Simulation summary

monoclinic CuBSeS (Cc, monoclinic), for T = 600 K by r²SCAN -> lattice thermal conductivity within one 100 nm grain (a) 2.3 W/(m K), lattice thermal conductivity within one 100 nm grain (b) 2.1 W/(m K), lattice thermal conductivity within one 100 nm grain (c) 2.5 W/(m K)
α-zirconium by r²SCAN -> highest mode slope 4.8 cm-1/GPa, highest mode Gruneisen parameter 3.30, least Gruneisen parameter of modes from 50 cm-1 -0.9, bulk modulus 96 GPa [observed: bulk modulus = 95.3 GPa (hcp, 298 K, self-consistent average of single-crystal elastic constants)]
orthorhombic scandium niobate (Cmmm, orthorhombic) by r²SCAN -> bulk modulus 203 GPa
tetragonal Sr3PbS4 (strontium lead sulfide) (P4/mmm, tetragonal) by r²SCAN -> hole mass (harmonic mean over directions) 0.255 m_e